DFT results

InB₃N₂P₂ (Pmm2) by LDA => cell volume V 111.1 Å³, number of formula units Z 1, volume per atom 13.88 Å³
Zr₂CrPd intermetallic (P4/mmm) by r2SCAN => unit cell volume (4 atoms) 72.60 Å³, volume per atom 18.15 Å³
barium tungstate (BaWO₄) (I-42m) by HSE06 => conventional cell volume 228.0 Å³, number of formula units Z 2
TiGe₅ (titanium germanide) (P2₁/m) by r2SCAN => unit cell volume 1464 Å³, number of atoms in the cell 72
potassium dichloroiodate(I) (KICl₂) (P6₃/mmc) by PBEsol => volume of the unit cell (8 atoms) 329.6 Å³, volume per atom 41.20 Å³
RuPd3P5 (Cc) by r²SCAN+rVV10 => unit-cell volume 2252 Å³, number of formula units Z 16
NaMgCd₃P₃ (sodium magnesium cadmium phosphide) (P2₁/m) by PBEsol => volume of the conventional unit cell 350.2 Å³, number of atoms in the cell 16
Sr2MgO2(SO4) (Cmme) by r2SCAN => volume of the unit cell 519.6 Å³, number of atoms in the cell 40, volume per atom 12.99 Å³
NiPdPt₆Ge₄ (nickel palladium platinum germanide) (Pm) by r2SCAN => unit cell volume 183.8 Å³, number of formula units Z 1, volume per atom 15.31 Å³
BaGa₄Ge₃ (barium gallium germanide) (P4/mmm) by AM05 => cell volume V (Z = 1) 170.5 Å³
Ba2Mg4NiPt (Pm) by PBEsol => unit cell volume (Z = 3) 605.8 Å³
VNbMoP₃ (vanadium niobium molybdenum phosphide) (R3) by PBEsol => conventional cell volume (hexagonal axes, 18 atoms) 256.5 Å³
ordered Ga₀.₅Al₀.₅As₀.₅P₀.₅ (Pm) by MACE-MPA-0+D3(BJ) (machine-learned potential) => cell volume (8 atoms) 171.7 Å³
Pb₃MgS₂Se₂ (Cm) by LDA => conventional cell volume (Z = 2) 396.2 Å³, volume per atom 24.76 Å³
violarite (Ni₂FeS₄) (Fd-3m) by PBEsol => unit cell volume 789.9 Å³, number of atoms in the cell 56
Ti₂Al₅ intermetallic (C2/m) by PBEsol => volume of the unit cell 227.1 Å³, number of atoms in the cell 14, volume per atom 16.22 Å³
CrWMo₂Pt₈ intermetallic (I4/mmm) by r2SCAN => unit-cell volume (24 atoms) 361.2 Å³
TiWRuCo intermetallic (P4mm) by PBE => unit cell volume 55.96 Å³, number of formula units Z 1
TmAu₂ intermetallic (I4/mmm) by B3LYP => conventional cell volume (Z = 2) 127.1 Å³
Hf₆Tl₄B₃ (hafnium thallium boride) (P-3m1) by r2SCAN => conventional cell volume (Z = 1) 254.8 Å³
ordered Mg₀.₅Cd₀.₅S (P-4m2) by r2SCAN => unit cell volume (4 atoms) 95.92 Å³, volume per atom 23.98 Å³
CdLi₂SiTe₄ (I-42m) by HSE06 => cell volume 487.0 Å³, number of formula units Z 2
MgHg₃S₄ (magnesium mercury sulfide) (P3m1) by r2SCAN => unit-cell volume 201.6 Å³, number of formula units Z 1
BaLaGaO₄ (barium lanthanum gallium oxide) (P2₁2₁2₁) by r2SCAN => unit cell volume 430.1 Å³, number of formula units Z 4, volume per atom 15.36 Å³
La2Se2Po (C2/m) by PET-MAD-S 1.6+D3(BJ) (machine-learned potential) => volume of the conventional unit cell (10 atoms) 326.1 Å³, volume per atom 32.61 Å³
In2S3 (I41/amd) by HSE06 => unit cell volume 1921 Å³, number of formula units Z 16
indium(III) phosphide (InP) by Vashishta (force field) => volume of the conventional unit cell 202.1 Å³, number of formula units Z 4
Cm₂Rh₃Cu (R-3m) by r2SCAN => cell volume (hexagonal axes, 18 atoms) 315.7 Å³
cubic WNaO₃ by PBEsol => unit cell volume (Z = 1) 58.57 Å³
KBrF (I4/mmm) by HSE06 => volume of the conventional unit cell (12 atoms) 296.3 Å³, volume per atom 24.69 Å³
ordered InGaGeTe₁.₅Se₁.₅ (Amm2) by r2SCAN => unit-cell volume (24 atoms) 617.0 Å³, volume per atom 25.71 Å³
TcSrO₄I (C2/m) by r²SCAN+rVV10 => conventional cell volume 649.0 Å³, number of formula units Z 4, volume per atom 23.18 Å³